1. α-Al2O3 (R-3c): PBE+D3 unit cell volume (hexagonal axes) 258.0 Å³, number of formula units Z 6
2. KPdAlCl6 (No. 11): r²SCAN conventional cell volume (Z = 2) 589.3 Å³
3. Mg2GaPN4 (Pmn21): r²SCAN unit cell volume (Z = 2) 175.7 Å³
4. NaAgSe (No. 129): r²SCAN volume of the conventional unit cell 130.1 Å³, number of formula units Z 2
5. W3MoO12 (No. 75): PET-MAD-S 1.6 (machine-learned potential) unit cell volume 218.3 Å³, number of atoms in the cell 16
6. CsCl-type FeRh: SCAN volume of the unit cell (2 atoms) 26.76 Å³, volume per atom 13.38 Å³
7. La2PtTiS6 (No. 225): GGA-PBEsol unit cell volume (40 atoms) 820.6 Å³, volume per atom 20.52 Å³
8. Ni5LiP (No. 123): PET-OMat-S (machine-learned potential) volume of the conventional unit cell 79.12 Å³, number of formula units Z 1, volume per atom 11.30 Å³